Simulation summary

Q: What does DFT-r2SCAN give for Ni1 Os1 Sb4 (P21/c)?
A: The cell volume V (Z = 2) is 261.0 Å³ and the volume per atom is 21.75 Å³.

Task: estimate the DFT-r2SCAN result for NbW3 (Fm-3m).
Answer: cell volume V 261.5 Å³ and number of formula units Z 4